Computed values

[r2SCAN+rVV10] C₁₄H₂₈N₂O₄ (P-1): K/G = 2.58, longitudinal sound velocity vL = 4.25 km/s, shear wave velocity = 2.15 km/s, mean acoustic wave velocity = 2.41 km/s, Debye temperature TD = 359 K, minimal lattice thermal conductivity (k_min) = 1.2 W m⁻¹ K⁻¹
[DFT (r2SCAN)] La₃Ag₂Au (Cmmm): compression modulus = 60 GPa
[r2SCAN shifted to the HSE06 gap] OsBe₃ (I4/mmm): calculated absorption onset relative to the band gap = 1.30 eV, optical absorption edge at 10 μm⁻¹ (direct transitions only) = 1.91 eV, direct absorption coefficient at 589 nm = 20 per μm, theoretical maximum power conversion efficiency of a 0.5 μm thick solar cell from direct absorption = 4.1 %
[DFT-PBEsol] CsRbAgBi (Ama2): compression modulus = 14 GPa
[DFT (r2SCAN)] MoO (I4/mmm): enthalpy of formation = -1.28 eV/atom
[DFT (r2SCAN)] θ-CuAl₂ (I4/mcm), Se in dilute solid solution (remark: it replaces Al): solution energy referenced to the solute chemical potential at saturation = 2.43 eV, volume change of the host lattice = 5.5 Å³ per solute atom, strongest impurity–vacancy binding energy (vacancy on a neighbouring site) = 0.65 eV
[DFT (r2SCAN)] Zr₃SnO₈ (I-42m): electron Fröhlich parameter αe = 3.14, conduction-band polaron binding energy = 192 meV, electron-polaron mass m_pol = 2.1 mₑ, Fröhlich coupling constant α for holes = 4.16, polaron binding energy Ep (holes) = 257 meV, polaron-renormalized hole effective mass = 5.3 mₑ
[DFT (r2SCAN)] ordered Mg₀.₈Zn₀.₂Ag (P4/mmm): mean Bader effective charge QB of Mg = 1.56 e, mean Bader effective charge QB of Ag = -1.29 e, mean Bader effective charge QB of Zn = 0.20 e
[SevenNet-0 (machine-learned potential)] CdGa₄P₄Se (Cm) (remark: without LO-TO splitting): ω_max(Γ) = 326 1/cm
[DFT-PBEsol] Mn2Co21B6 (Fm-3m), +1.5% biaxial strain in the (001) plane, other dimensions held: D(E) averaged from about 0.4 eV below to about 0.4 eV above EF = 1.234 states/eV per atom, electron spin polarization in an energy window around EF = -25.72 %, highest spin magnetic moment among all atomic sites = 2.572 Bohr magnetons, strain-induced change in total energy = 7.150 meV per atom, mean in-plane stress (negative in compression) = 7.720 GPa
[DFT (r2SCAN)] TaRuBe₂ (Fm-3m): magnetic moment per atom = 0.00 μB/atom
[hybrid DFT (HSE06)] Li₂PdIn (F-43m): average volume per atom = 16.1 Å^3/atom
[r2SCAN+rVV10 shifted to the HSE06 gap] ZnSn₂Se₄ (C2): refractive index n (λ → ∞) = 3.36, electronic part of the relative permittivity (εel) = 11.3, 589 nm refractive index = 2.42, Δn(λ → ∞) = 1.356, optical anisotropy Δn (589 nm) = 1.690, optical absorption edge at 1 μm⁻¹ (direct transitions only) = 1.26 eV
[DFT (r2SCAN)] FeNi₂Pt₃ (Cmmm): DOS(EF) (with SOC) = 0.78 per eV per atom, cohesion energy calculated with SO coupling = 5.08 eV/atom
[r2SCAN+rVV10 shifted to the HSE06 gap] K₂PbPuBr₈ (P2/m): calculated absorption onset relative to the band gap = 0.24 eV, optical absorption edge at 10 μm⁻¹ (direct transitions only) = 4.35 eV, direct absorption coefficient at 589 nm = 3.2 per μm, theoretical maximum power conversion efficiency of a 0.5 μm thick solar cell from direct absorption = 24.4 %
[r2SCAN+rVV10] Li(110) on Pd2Si(10−11) (Fe2P structure): interfacial separation = 1.07 angstrom
[r2SCAN + spin-orbit coupling] K₂Se₅S₄ (P1): r2SCAN-calculated gap including spin-orbit effects = 1.16 eV
[DFT (r2SCAN)] Hf₂S (P6₃/mmc): CIE L* = 76, a* (CIELAB colour) = 1, colour coordinate b* = 3, CIELAB chroma C* = 3
[DFT (r2SCAN)] YCuSe₂ (C2/m): effective LO phonon energy ħω_LO = 27 meV
[DFT (r2SCAN)] Sr₂Ag₅In₄ (Fmmm): electric field gradient Vzz at Sr = 3.58 ×10²¹ V/m², EFG asymmetry (Sr) = 0.43, absolute value of eQV_zz/h at the strontium nucleus = 26.4 MHz, highest ν_NQR(Sr) = 4.34 MHz, electric field gradient Vzz at In = -11.5 ×10²¹ V/m², EFG asymmetry (In) = 0.23
[r2SCAN + spin-orbit coupling] Na₂MgSi₅O₁₂ pyroxene, conduction-band electrons: thermoelectric power at 600 K and a carrier density of 1e+18 cm⁻³ = -479 uV/K, thermoelectric power at 600 K and a carrier density of 1e+19 cm⁻³ = -284 uV/K, thermoelectric power at 600 K and a carrier density of 1e+20 cm⁻³ = -113 uV/K
[DFT-PBEsol] Mg₄ScAg (P4/mmm): D(E) averaged from about 0.2 eV below to about 0.2 eV above EF = 0.704 states/eV per atom, isotropic shear modulus μ (Hill approximation) = 27.03 GPa, E_Hill = 68.47 GPa, C11 = 73.16 GPa, C12 = 38.92 GPa, C13 = 40.67 GPa
[DFT (r2SCAN)] ZnSiO₃ (Pbca): rms displacement of O along the a axis at 298 K = 0.085 angstrom, square root of the b-axis mean-square displacement of O at 298 K = 0.085 angstrom, O c-axis RMS displacement at 298 K = 0.101 angstrom
[DFT (r2SCAN)] Mn₂Pd₈As (P4/mmm): highest spin moment in any atom-centred sphere = 4.21 Bohr magnetons